DFT results

Within r2SCAN+U, triclinic BaDyFe4O7 (P1) is found to have a second-order elastic constant C24 of 5.5 GPa, a second-order elastic constant C25 of -2.2 GPa, a second-order elastic constant C26 of 0.6 GPa, a second-order elastic constant C34 of 10.1 GPa, a second-order elastic constant C35 of -3.7 GPa and a second-order elastic constant C36 of -3.5 GPa.

HoWC2 (Pnma) was studied in r²SCAN, where its second-order elastic constant C11 equals 407 GPa, its second-order elastic constant C12 equals 136 GPa, its second-order elastic constant C13 equals 147 GPa, its second-order elastic constant C22 equals 328 GPa, its second-order elastic constant C23 equals 153 GPa and its second-order elastic constant C33 equals 401 GPa.

Within r²SCAN, orthorhombic BaAg2InGe (Imm2) is found to have a second-order elastic constant C44 of 27.2 GPa, a second-order elastic constant C55 of 29.2 GPa and a second-order elastic constant C66 of 14.9 GPa.

monoclinic LiVSi2O6 (P21/c) was studied in r2SCAN+U, where its second-order elastic constant C11 equals 223 GPa, its second-order elastic constant C12 equals 89.9 GPa, its second-order elastic constant C13 equals 52.7 GPa, its second-order elastic constant C22 equals 200 GPa, its second-order elastic constant C23 equals 45.5 GPa and its second-order elastic constant C33 equals 156 GPa.

orthorhombic ZnMnO(AsO4) (Pnma) was studied in r2SCAN+U, where its second-order elastic constant C44 equals 58.1 GPa, its second-order elastic constant C55 equals 28.3 GPa and its second-order elastic constant C66 equals 10.6 GPa.

C11H8Cl2N2OS (P-1) was studied in r2SCAN+rVV10, where its second-order elastic constant C11 equals 18.7 GPa, its second-order elastic constant C12 equals 6.2 GPa, its second-order elastic constant C13 equals 10.3 GPa, its second-order elastic constant C22 equals 26.8 GPa, its second-order elastic constant C23 equals 12.4 GPa and its second-order elastic constant C33 equals 16.6 GPa.

orthorhombic V2O3 (Iba2) was studied in r2SCAN+U, where its second-order elastic constant C11 equals 316 GPa, its second-order elastic constant C12 equals 160 GPa, its second-order elastic constant C13 equals 164 GPa, its second-order elastic constant C22 equals 328 GPa, its second-order elastic constant C23 equals 159 GPa and its second-order elastic constant C33 equals 306 GPa.

tetragonal ordered Sr0.5Ca0.5GeN2 (I-4) was studied in r²SCAN, where its second-order elastic constant C16 equals -5.5 GPa.

Within r2SCAN+rVV10, cubic Tl2SnCl6 (Fm-3m) is found to have a second-order elastic constant C11 of 33.1 GPa, a second-order elastic constant C12 of 17.8 GPa and a second-order elastic constant C44 of 15.3 GPa.

Within r²SCAN, monoclinic Y2Ru2Al (C2/c) is found to have a second-order elastic constant C11 of 167 GPa, a second-order elastic constant C12 of 84.1 GPa, a second-order elastic constant C13 of 99.6 GPa, a second-order elastic constant C22 of 145 GPa, a second-order elastic constant C23 of 76.5 GPa and a second-order elastic constant C33 of 153 GPa.

Within r²SCAN, orthorhombic FeCo3 (Imma) is found to have a second-order elastic constant C11 of 294 GPa, a second-order elastic constant C12 of 154 GPa, a second-order elastic constant C13 of 160 GPa, a second-order elastic constant C22 of 381 GPa, a second-order elastic constant C23 of 72.8 GPa and a second-order elastic constant C33 of 380 GPa.

monoclinic Hf2TiPd4As4 (Pm) was studied in r²SCAN, where its second-order elastic constant C44 equals 53.9 GPa, its second-order elastic constant C55 equals 52.3 GPa, its second-order elastic constant C66 equals 69.8 GPa, its second-order elastic constant C15 equals 0.7 GPa, its second-order elastic constant C25 equals 2.0 GPa and its second-order elastic constant C35 equals 5.9 GPa.

trigonal AgC2N3 (P3121) was studied in r2SCAN+rVV10, where its second-order elastic constant C11 equals 29.0 GPa, its second-order elastic constant C12 equals 13.6 GPa, its second-order elastic constant C13 equals 18.8 GPa, its second-order elastic constant C33 equals 50.4 GPa, its second-order elastic constant C44 equals 4.1 GPa and its second-order elastic constant C14 equals -3.7 GPa.

Within r²SCAN, triclinic Cs2Al2O(PO4)2 (P-1) is found to have a second-order elastic constant C45 of -0.7 GPa, a second-order elastic constant C46 of -1.0 GPa and a second-order elastic constant C56 of -6.1 GPa.

ScZrCo (Cm) was studied in r²SCAN, where its second-order elastic constant C11 equals 131 GPa, its second-order elastic constant C12 equals 55.7 GPa, its second-order elastic constant C13 equals 61.8 GPa, its second-order elastic constant C22 equals 145 GPa, its second-order elastic constant C23 equals 71.0 GPa and its second-order elastic constant C33 equals 133 GPa.

orthorhombic ordered Cd0.5Zn0.5S (Pmn21) was studied in r²SCAN, where its second-order elastic constant C44 equals 21.6 GPa, its second-order elastic constant C55 equals 20.4 GPa and its second-order elastic constant C66 equals 23.2 GPa.

Within r²SCAN, La2Cu2O2SeS (P4mm) is found to have a second-order elastic constant C11 of 175 GPa, a second-order elastic constant C12 of 47.4 GPa, a second-order elastic constant C13 of 58.7 GPa, a second-order elastic constant C33 of 108 GPa, a second-order elastic constant C44 of 32.8 GPa and a second-order elastic constant C66 of 44.1 GPa.

tetragonal ZrCuGe2 (P4/nmm) was studied in r²SCAN, where its second-order elastic constant C11 equals 220 GPa, its second-order elastic constant C12 equals 82.3 GPa, its second-order elastic constant C13 equals 87.7 GPa, its second-order elastic constant C33 equals 184 GPa, its second-order elastic constant C44 equals 93.4 GPa and its second-order elastic constant C66 equals 94.8 GPa.

Within r²SCAN, Au3Zn2 (Fdd2) is found to have a second-order elastic constant C11 of 168 GPa, a second-order elastic constant C12 of 108 GPa, a second-order elastic constant C13 of 121 GPa, a second-order elastic constant C22 of 205 GPa, a second-order elastic constant C23 of 111 GPa and a second-order elastic constant C33 of 182 GPa.

monoclinic LaPtAu (C2/m) was studied in r²SCAN, where its second-order elastic constant C44 equals 27.4 GPa, its second-order elastic constant C55 equals 33.5 GPa, its second-order elastic constant C66 equals 24.5 GPa, its second-order elastic constant C15 equals 8.0 GPa, its second-order elastic constant C25 equals 17.6 GPa and its second-order elastic constant C35 equals 3.7 GPa.

orthorhombic Mg3RhPd (Cmcm) was studied in r²SCAN, where its second-order elastic constant C44 equals 66.3 GPa, its second-order elastic constant C55 equals 45.9 GPa and its second-order elastic constant C66 equals 66.1 GPa.

Within r²SCAN, tetragonal TiCo8 (I4/mmm) is found to have a second-order elastic constant C11 of 338 GPa, a second-order elastic constant C12 of 87.5 GPa, a second-order elastic constant C13 of 163 GPa, a second-order elastic constant C33 of 250 GPa, a second-order elastic constant C44 of 135 GPa and a second-order elastic constant C66 of 45.4 GPa.

orthorhombic BaGeOF4 (Pbcm) was studied in r²SCAN, where its second-order elastic constant C11 equals 79.6 GPa, its second-order elastic constant C12 equals 50.6 GPa, its second-order elastic constant C13 equals 47.8 GPa, its second-order elastic constant C22 equals 147 GPa, its second-order elastic constant C23 equals 35.0 GPa and its second-order elastic constant C33 equals 158 GPa.

monoclinic CsLi2(SH)3 (P21/m) was studied in r²SCAN, where its second-order elastic constant C11 equals 22.1 GPa, its second-order elastic constant C12 equals 10.9 GPa, its second-order elastic constant C13 equals 4.9 GPa, its second-order elastic constant C22 equals 27.3 GPa, its second-order elastic constant C23 equals 13.1 GPa and its second-order elastic constant C33 equals 23.9 GPa.